Ir2MnZr [No. 123] by r²SCAN => mean Bader charge on zirconium atoms 1.78 e, mean Bader charge on manganese atoms 0.81 e, mean Bader charge on iridium atoms -1.30 e
BaMg2Ni9 [R-3m] by r²SCAN => mean Bader charge on barium atoms 1.02 e, mean Bader charge on magnesium atoms 1.59 e, mean Bader charge on nickel atoms -0.47 e
BaLaAuO3 [Cmcm] by r²SCAN => mean Bader charge on barium atoms 1.54 e, mean Bader charge on lanthanum atoms 2.10 e, mean Bader charge on gold atoms 0.18 e, mean Bader charge on oxygen atoms -1.27 e
Sr5Ag2Au [I4/mcm] by r²SCAN => mean Bader charge on strontium atoms 1.16 e, mean Bader charge on silver atoms -1.62 e, mean Bader charge on gold atoms -2.37 e
TaNbMoCr [F-43m] by r²SCAN => mean Bader charge on tantalum atoms 0.35 e, mean Bader charge on niobium atoms 0.56 e, mean Bader charge on molybdenum atoms -0.78 e, mean Bader charge on chromium atoms -0.13 e
Pd3Hf2 [No. 12] by r²SCAN => mean Bader charge on hafnium atoms 1.61 e, mean Bader charge on palladium atoms -1.07 e
SnRh3Sr2 [No. 166] by r²SCAN => mean Bader charge on strontium atoms 1.28 e, mean Bader charge on rhodium atoms -0.86 e, mean Bader charge on tin atoms 0.03 e
SnAg2BaTeS3 [No. 1] by r2SCAN+rVV10 => mean Bader charge on silver atoms 0.31 e, mean Bader charge on barium atoms 1.51 e, mean Bader charge on tin atoms 1.40 e, mean Bader charge on tellurium atoms -0.60 e, mean Bader charge on sulfur atoms -0.97 e
Zr3CP [No. 63] by r²SCAN => mean Bader charge on zirconium atoms 1.38 e, mean Bader charge on carbon atoms -2.21 e, mean Bader charge on phosphorus atoms -1.94 e
LaYNi2P2 [P-3m1] by r²SCAN => mean Bader charge on lanthanum atoms 1.51 e, mean Bader charge on yttrium atoms 1.79 e, mean Bader charge on nickel atoms -0.38 e, mean Bader charge on phosphorus atoms -1.26 e
vanadyl arsenate [No. 62] by r²SCAN => mean Bader charge on vanadium atoms 2.36 e, mean Bader charge on arsenic atoms 2.90 e, mean Bader charge on oxygen atoms -1.05 e
Pt2Ni2Zr3As4 [No. 6] by r²SCAN => mean Bader charge on zirconium atoms 1.68 e, mean Bader charge on nickel atoms -0.19 e, mean Bader charge on platinum atoms -0.87 e, mean Bader charge on arsenic atoms -0.73 e
MoCoSr2O6 [No. 14] by r2SCAN+U => mean Bader charge on strontium atoms 1.64 e, mean Bader charge on cobalt atoms 1.45 e, mean Bader charge on molybdenum atoms 2.88 e, mean Bader charge on oxygen atoms -1.27 e
Zn4Pd5Ni [No. 123] by r²SCAN => mean Bader charge on nickel atoms 0.27 e, mean Bader charge on palladium atoms -0.43 e, mean Bader charge on zinc atoms 0.48 e
Co3La8 [No. 148] by r²SCAN => mean Bader charge on lanthanum atoms 0.66 e, mean Bader charge on cobalt atoms -1.75 e
In4ZnAu3Sr2 [No. 115] by r²SCAN => mean Bader charge on strontium atoms 1.44 e, mean Bader charge on gold atoms -1.19 e, mean Bader charge on zinc atoms -0.16 e, mean Bader charge on indium atoms 0.21 e
YRh2Ga2 [P4/nmm] by r²SCAN => mean Bader charge on yttrium atoms 1.83 e, mean Bader charge on rhodium atoms -1.12 e, mean Bader charge on gallium atoms 0.21 e
YPd4CuGa2 [R-3m] by r²SCAN => mean Bader charge on yttrium atoms 1.79 e, mean Bader charge on palladium atoms -0.72 e, mean Bader charge on copper atoms 0.24 e, mean Bader charge on gallium atoms 0.42 e
Na10O3Br4 [No. 139] by r²SCAN => mean Bader charge on sodium atoms 0.85 e, mean Bader charge on oxygen atoms -1.61 e, mean Bader charge on bromine atoms -0.91 e
NbAmSr2O6 [No. 14] by r²SCAN => mean Bader charge on strontium atoms 1.61 e, mean Bader charge on americium atoms 2.05 e, mean Bader charge on niobium atoms 2.85 e, mean Bader charge on oxygen atoms -1.35 e
BiPtMg2 [No. 123] by r²SCAN => mean Bader charge on magnesium atoms 1.58 e, mean Bader charge on platinum atoms -2.32 e, mean Bader charge on bismuth atoms -0.84 e
Ba3Bi2ScO9 [P-3m1] by r²SCAN => mean Bader charge on barium atoms 1.60 e, mean Bader charge on bismuth atoms 2.40 e, mean Bader charge on scandium atoms 2.10 e, mean Bader charge on oxygen atoms -1.30 e
Pt3TaLa2Si4 [No. 115] by r²SCAN => mean Bader charge on lanthanum atoms 1.59 e, mean Bader charge on tantalum atoms 1.00 e, mean Bader charge on platinum atoms -1.79 e, mean Bader charge on silicon atoms 0.29 e
UO2Br [No. 63] by r2SCAN+rVV10 => mean Bader charge on uranium atoms 2.80 e, mean Bader charge on oxygen atoms -1.12 e, mean Bader charge on bromine atoms -0.56 e
Ni2MnNb [No. 123] by r²SCAN => mean Bader charge on niobium atoms 0.99 e, mean Bader charge on manganese atoms 0.21 e, mean Bader charge on nickel atoms -0.60 e
Ag4Te3Se2 [No. 12] by r2SCAN+rVV10 => mean Bader charge on silver atoms 0.24 e, mean Bader charge on tellurium atoms -0.02 e, mean Bader charge on selenium atoms -0.44 e
PdCuNaF6 [No. 102] by r2SCAN+U => mean Bader charge on sodium atoms 0.90 e, mean Bader charge on copper atoms 1.48 e, mean Bader charge on palladium atoms 1.63 e, mean Bader charge on fluorine atoms -0.67 e
Fe2SrAsN [No. 63] by r²SCAN => mean Bader charge on strontium atoms 1.42 e, mean Bader charge on iron atoms 0.64 e, mean Bader charge on arsenic atoms -1.16 e, mean Bader charge on nitrogen atoms -1.54 e
RhCuTl2Br6 [No. 225] by r2SCAN+rVV10 => mean Bader charge on thallium atoms 0.74 e, mean Bader charge on copper atoms 0.73 e, mean Bader charge on rhodium atoms 0.69 e, mean Bader charge on bromine atoms -0.48 e
RuMg2B6 [No. 55] by r²SCAN => mean Bader charge on magnesium atoms 1.70 e, mean Bader charge on ruthenium atoms -0.06 e, mean Bader charge on boron atoms -0.56 e
Ag4HfY [No. 123] by r²SCAN => mean Bader charge on yttrium atoms 1.65 e, mean Bader charge on hafnium atoms 1.55 e, mean Bader charge on silver atoms -0.80 e
Na2BiAsSe4 [P2/m] by r2SCAN+rVV10 => mean Bader charge on sodium atoms 0.85 e, mean Bader charge on bismuth atoms 1.18 e, mean Bader charge on arsenic atoms 0.71 e, mean Bader charge on selenium atoms -0.90 e